Calculated properties

According to r2SCAN meta-GGA, ZnAl$_2$GeN$_4$ in I$\bar{4}$2m, tetragonal (calculated at 600 K) has a cutoff frequency for 50% of the phonon heat transport in 100 nm grains of 134 cm⁻¹ and a cutoff frequency for 90% of the phonon heat transport in 100 nm grains of 335 cm⁻¹.
At the r2SCAN shifted to the HSE06 gap level, RbLaSi(CN$_2$)$_4$ in I$\bar{4}$, tetragonal shows a RI at 589 nm (polarization ⊥ c) of 1.88 and a n$_c$(589 nm) of 1.63.
According to r2SCAN meta-GGA, beta-BaHf(PO$_4$)$_2$ has an effective mass of conduction electrons within the a–b plane of 0.66 mₑ and an electron effective mass along c of 1.4 mₑ.
At the r2SCAN+rVV10 level, Sr$_2$CaSb$_2$ in P$\bar{3}$m1, trigonal (remark: without LO-TO splitting) shows a highest phonon wavenumber at q = 0 (without LO–TO splitting) of 147 cm⁻¹.
According to r2SCAN meta-GGA, Y$_2$ScHfAs$_4$ in P2/m, monoclinic has a free-carrier plasma frequency of 4.04 eV, an rms Fermi velocity ⟨v_F²⟩^(1/2) of 8.00 ×10⁵ m/s, a resistivity–mean free path product (ρλ) of 24.3 ×10⁻¹⁶ Ω m², a lowest plasma frequency ω$_p$ of 3.98 eV, a Drude plasma energy (maximum over directions) of 4.11 eV and a ρ × λ (best axis) of 23.6 ×10⁻¹⁶ Ω m².
At the r2SCAN meta-GGA level, Cu$_5$In$_2$Sn in I4/mmm, tetragonal (remark: doubtful) shows a D(E) averaged from about 0.2 eV below to about 0.2 eV above E$_F$ of 0.232 states/eV per atom.
According to r2SCAN meta-GGA, Ag$_2$Zn(CO$_3$)$_2$ in R$\bar{3}$, rhombohedral has a mass density of 5.46 g/cc, an energy relative to competing phases of 35 meV atom⁻¹ and an atomisation energy per atom of 4.73 eV per atom.
At the r2SCAN meta-GGA level, Ta$_2$Ge in I4/mcm, tetragonal (remark: metallic, and in good metals electrons carry most of the heat) shows an electronic thermal conductivity LσT at room temperature (Wiedemann–Franz) of 13 W/m-K, a Pugh's ratio B/G of 2.21, a longitudinal speed of sound of 4.90 km/s, a shear sound velocity of 2.60 km/s, a Debye velocity of 2.91 km/s, a Debye temperature T$_D$ of 339 K and a minimum phonon thermal conductivity of 0.86 W/m-K.
According to r2SCAN meta-GGA, Hf$_2$Rh$_2$Ag in P4/mbm, tetragonal has an interband imaginary permittivity ε″ at 0.5 eV of 80, an interband imaginary permittivity ε″ at 0.75 eV of 48, an interband imaginary permittivity ε″ at 1 eV of 35, an interband imaginary permittivity ε″ at 1.25 eV of 23, an interband imaginary permittivity ε″ at 1.5 eV of 17 and an interband imaginary permittivity ε″ at 2 eV of 15.
According to r2SCAN meta-GGA, Na$_2$PtF$_6$ in P4$_2$/mnm, tetragonal has an average electron effective mass of 4.70 mₑ.
According to GGA-PBEsol, Ti2W7 in P-3m1 (+3.6% uniaxial strain along [1-100], other dimensions held) has a D(E) averaged from about 0.2 eV below to about 0.2 eV above E$_F$ of 0.711 states/eV per atom, an elastic strain energy of 21.41 meV atom⁻¹ and a uniaxial stress (tension positive) of 12.11 GPa.
When Ca3Ti2O7 (Cmc21) is measured, the formation enthalpy is -3950.5 kJ/mol, or -3.412 eV/atom (298 K). According to r2SCAN+rVV10, layered perovskite Ca$_3$Ti$_2$O$_7$ has a ΔE$_f$ of -3.48 eV per atom.